Al₂AsP (Pmc2₁)
functional: PET-OMat-S (machine-learned potential)
cell volume: 177.2 Å³
number of atoms in the cell: 8

Sc₂PN (P4/mmm)
functional: optB88-vdW
cell volume (4 atoms): 60.93 Å³

MnAl3 (Fmmm)
functional: HSE06
remark: doubtful
cell volume: 253.5 Å³
number of formula units Z: 4

intermetallic PtAu₂InBi (P3m1)
functional: HSE06
cell volume: 247.7 Å³
number of atoms in the cell: 10
volume per atom: 24.77 Å³

ZrV2C (Cmcm)
functional: HSE06
cell volume (Z = 4): 203.0 Å³

nickel tin germanide Ni₂SnGe₃ (Pn3̄m)
functional: HSE06
cell volume (12 atoms): 197.8 Å³
volume per atom: 16.48 Å³

Ti6Fe16Ir7 (Fm-3m)
functional: PBE
cell volume (Z = 4): 1616 Å³
volume per atom: 13.93 Å³

H₈N₂IBr (P4mm)
functional: HSE06+D3
cell volume (Z = 1): 152.5 Å³
volume per atom: 12.70 Å³

YIn5AlN7 (R3m)
functional: r2SCAN
cell volume (hexagonal axes): 517.8 Å³
number of formula units Z: 3

vanadium phosphide V₄P₇ (P4̄2m)
functional: r2SCAN
cell volume (Z = 1): 147.3 Å³

Ba2Fe2O5 (P21)
functional: r²SCAN+U
cell volume (18 atoms): 274.1 Å³

dhcp palladium
functional: LDA
cell volume (4 atoms): 56.84 Å³

Au7Al3 (C2/m)
functional: PET-MAD-S 1.6 (machine-learned potential)
cell volume (20 atoms): 346.6 Å³

Ti₃CN₂ (P3̄m1)
functional: PET-OMAD-S (machine-learned potential)
cell volume (Z = 1): 56.81 Å³

intermetallic Ba₂Mg₅Ag₅ (Pmmm)
functional: r2SCAN
cell volume (Z = 1): 297.6 Å³

cesium rubidium gold arsenide CsRb₂Au₃As₂ (R3̄m)
functional: OFR2
cell volume (hexagonal axes): 717.1 Å³
number of atoms in the cell: 24
volume per atom: 29.88 Å³

InGaAsSb (Cm)
functional: PBEsol
cell volume (16 atoms): 454.5 Å³
volume per atom: 28.41 Å³

vanadium bismuth oxide VBiO₅ (C2/c)
functional: PBEsol
cell volume (Z = 4): 444.3 Å³
volume per atom: 15.87 Å³

intermetallic Li₉Rh₁₁Ga₂₄ (C2/m)
functional: r2SCAN
cell volume (Z = 2): 1204 Å³
volume per atom: 13.68 Å³

ruthenium cobalt titanium silicide RuCo₂TiSi₈ (P4/mmm)
functional: SevenNet-l3i5 (machine-learned potential)
cell volume (12 atoms): 172.3 Å³

lead tantalum tin oxide Pb₃TaSn₂O₉ (P3̄m1)
functional: r2SCAN
cell volume: 207.6 Å³
number of atoms in the cell: 15
volume per atom: 13.84 Å³

zinc germanium diarsenide (R3m)
functional: PBEsol
cell volume (hexagonal axes): 270.4 Å³
number of formula units Z: 3

gold (Im3̄m)
functional: LDA
cell volume (2 atoms): 33.25 Å³
volume per atom: 16.63 Å³

potassium dichloroargentate(I) (P3̄m1)
functional: r²SCAN+rVV10
cell volume (Z = 1): 99.68 Å³
volume per atom: 24.92 Å³

TiSiN₂O (Cc)
functional: r2SCAN
cell volume (Z = 4): 280.9 Å³

HfBi₂SrS₅O (P1)
functional: PBEsol
cell volume (10 atoms): 245.4 Å³

Bi₃SbS₂Te₄ (Cm)
functional: LDA
cell volume: 584.9 Å³
number of formula units Z: 2

C5H11ClN4O (P21)
functional: r²SCAN+rVV10
cell volume (Z = 2): 385.4 Å³

InBNP (P3m1)
functional: PBEsol
cell volume: 54.84 Å³
number of formula units Z: 1

intermetallic ZrIr₈ (I4/mmm)
functional: MACE-MPA-0 (machine-learned potential)
cell volume (Z = 2): 270.1 Å³

ErZn5 (P6/mmm)
functional: r2SCAN
cell volume (6 atoms): 99.23 Å³

aluminum indium nitride AlInN₂ (P4̄m2)
functional: LDA
cell volume (4 atoms): 49.59 Å³
volume per atom: 12.40 Å³